tetragonal InLaMgSr(110) in P4mm, 5.6 Å film; r2SCAN+SOC (remark: doubtful: it includes the strain energy of another functional's geometry); surface energy γ: 0.69 J m⁻²
Cs3AgF4 in Immm, (100) surface, 10.1 Å film; HSE06; surface energy γ: 0.26 J m⁻²
hexagonal Pd7B3(10-12) in P6_3mc; PBEsol; surface energy γ: 1.83 J m⁻²
tetragonal NiRh2Mg(100) in I-4m2, 3.7 Å film; HSE06 (remark: doubtful: it includes the strain energy of another functional's geometry); surface energy γ: 1.67 J m⁻²
monoclinic Sn6Au2Pd(100) in C2/m, 20.2 Å film; vdW-DF-cx (remark: doubtful: it includes the strain energy of another functional's geometry); surface energy γ: 0.87 J m⁻²
monoclinic Na2Sr4O10(100) in P2_1/c; r²SCAN; surface energy γ: 0.35 J m⁻²
cubic MoV(310) in Pm-3m; PBEsol; surface energy γ: 3.34 J m⁻²
monoclinic Al2CuSe3I(010) in Cm, 3.9 Å film; PET-OMat-S+D3(BJ) (machine-learned potential); surface energy γ: 0.50 J m⁻²